Boltzmann equation in r2SCAN+U predicts that CrMoO4 (space group C2/m) (remark: without scattering by spins) has a ratio of maximum to minimum directional lattice thermal conductivity at room temperature from the Boltzmann transport equation with r2SCAN+U of 1.84, a minimum over directions of the lattice thermal conductivity κ_l at room temperature from Boltzmann transport using r2SCAN with a Hubbard U correction of 12.23 W/(m K) and an isotropically averaged lattice contribution to the thermal conductivity at room temperature (DFT+U, r2SCAN functional) of 18.16 W/(m K).
Boltzmann equation in r2SCAN+U predicts that Mg2NiTa2O8 (space group C2/c) (remark: without scattering by spins) has a ratio of maximum to minimum directional lattice thermal conductivity at room temperature from the Boltzmann transport equation with r2SCAN+U of 1.35, a minimum over directions of the lattice thermal conductivity κ_l at room temperature from Boltzmann transport using r2SCAN with a Hubbard U correction of 4.86 W/(m K) and an isotropically averaged lattice contribution to the thermal conductivity at room temperature (DFT+U, r2SCAN functional) of 5.50 W/(m K).
Boltzmann equation in r2SCAN+U predicts that Sr2CuAs2O8 (space group C2/m) (remark: without scattering by spins) has a ratio of maximum to minimum directional lattice thermal conductivity at room temperature from the Boltzmann transport equation with r2SCAN+U of 1.54, a minimum over directions of the lattice thermal conductivity κ_l at room temperature from Boltzmann transport using r2SCAN with a Hubbard U correction of 5.62 W/(m K) and an isotropically averaged lattice contribution to the thermal conductivity at room temperature (DFT+U, r2SCAN functional) of 7.38 W/(m K).
Boltzmann equation in r2SCAN+U predicts that Mg2VO3 (space group P-3m1) (remark: without scattering by spins) has a ratio of maximum to minimum directional lattice thermal conductivity at room temperature from the Boltzmann transport equation with r2SCAN+U of 1.36, a minimum over directions of the lattice thermal conductivity κ_l at room temperature from Boltzmann transport using r2SCAN with a Hubbard U correction of 24.99 W/(m K) and an isotropically averaged lattice contribution to the thermal conductivity at room temperature (DFT+U, r2SCAN functional) of 31.1 W/(m K).
Boltzmann equation in r2SCAN+U gives LiNi2O4 (space group Imma) (remark: without scattering by spins) a ratio of maximum to minimum directional lattice thermal conductivity at room temperature from the Boltzmann transport equation with r2SCAN+U of 1.27, a minimum over directions of the lattice thermal conductivity κ_l at room temperature from Boltzmann transport using r2SCAN with a Hubbard U correction of 23.03 W/(m K), an orientation-averaged phonon thermal conductivity at room temperature from r²SCAN+U Boltzmann transport calculations of 25.09 W/(m K) and a r2SCAN+U direction-averaged lattice thermal conductivity κ_L for 20 nm grains at room temperature of 6.93 W/(m K).
Boltzmann equation in r2SCAN+U predicts that Ba2SrY2Cu2PtO10 (space group C2/m) (remark: without scattering by spins) has a ratio of maximum to minimum directional lattice thermal conductivity at room temperature from the Boltzmann transport equation with r2SCAN+U of 1.53, a minimum over directions of the lattice thermal conductivity κ_l at room temperature from Boltzmann transport using r2SCAN with a Hubbard U correction of 2.93 W/(m K) and an isotropically averaged lattice contribution to the thermal conductivity at room temperature (DFT+U, r2SCAN functional) of 3.87 W/(m K).